Task: estimate the GGA-PBEsol result for HfTiMo2N4 (space group P2/m).
Answer: conventional cell volume 81.34 Å³ and number of formula units Z 1

Task: estimate the r2SCAN meta-GGA result for Mg2CdWTe6 (space group No. 44).
Answer: unit cell volume 767.2 Å³, number of formula units Z 2 and volume per atom 38.36 Å³

Task: estimate the GGA-PBEsol result for Co3AlCu2 (space group No. 38).
Answer: conventional cell volume (Z = 2) 133.7 Å³

Task: estimate the r²SCAN+D4 result for LuYBi2O6 (space group No. 146).
Answer: conventional cell volume (hexagonal axes, 30 atoms) 459.9 Å³ and volume per atom 15.33 Å³